Calculations on VSnSe2 (P-6m2) with DFT-HSE06 yield a theoretical band gap of 0.00 eV.